LaNiAs [I41md] / r²SCAN (remark: without LO-TO splitting) / ω_max(Γ) 240 cm⁻¹
KSc2F7 [#65], missing fluorine atom (v_F), 8q site, fractional coordinates (0.19, 0.14, 0.5) / DD-RSH-CAM (remark: further charges may be stable) / transition level ε(+1/0) measured from the VBM 10.57 eV / transition level ε(+1/0) measured down from the CBM 2.35 eV / transition level ε(0/-1) measured from the VBM 11.40 eV / transition level ε(0/-1) measured down from the CBM 1.53 eV